Simulation summary

PET-OMAD-S (machine-learned potential) predicts that Pb5S3Se2 [R-3m] has a unit-cell volume (hexagonal axes) of 803.5 Å³ and a number of formula units Z of 3.

SCAN gives Ba2H6Mg [P-3m1] a volume of the conventional unit cell of 126.0 Å³ and a number of atoms in the cell of 9.

r²SCAN gives Ge3NiPd5 [Amm2] a volume of the conventional unit cell (18 atoms) of 261.9 Å³.

EAM (force field) predicts that Mo3Ta [P4/mmm] has a conventional cell volume (Z = 1) of 64.43 Å³.

GGA-PBEsol gives CsLuS2 [P6_3/mmc] a unit cell volume of 213.1 Å³, a number of formula units Z of 2 and a volume per atom of 26.64 Å³.

PET-OMat-S (machine-learned potential) predicts that InBNAs [R3m] has a unit cell volume (hexagonal axes, 12 atoms) of 182.9 Å³ and a volume per atom of 15.24 Å³.

rev-vdW-DF2 predicts that Bi2Te3-type In2Te3 [R-3m] has a volume of the conventional unit cell (hexagonal axes, Z = 3) of 461.7 Å³.

LDA predicts that Ge2LaNiSi [I4mm] has a volume of the unit cell of 172.8 Å³ and a number of atoms in the cell of 10.